Task: estimate the r2SCAN with HSE06 band edges result for C on the O site (C_O) in orthorhombic dithorium oxide phosphate (Cmce) (site 16g at 0.17 0.18 0.42) (remark: further charges may be stable).
Answer: unpaired-electron count n_unp at a net charge of +4 0.00, unpaired-electron count n_unp at a net charge of +2 0.00, unpaired-electron count n_unp at a net charge of +1 1, unpaired-electron count n_unp at a net charge of 0 2, unpaired-electron count n_unp at a net charge of -1 1 and unpaired-electron count n_unp at a net charge of -2 0.00

Q: What does r2SCAN with HSE06 band edges give for interstitial H in BaNiO2 (Cmcm) (remark: further charges may be stable)?
A: The unpaired-electron count n_unp at a net charge of +1 is 0.00, the unpaired-electron count n_unp at a net charge of 0 is 1 and the unpaired-electron count n_unp at a net charge of -1 is 2.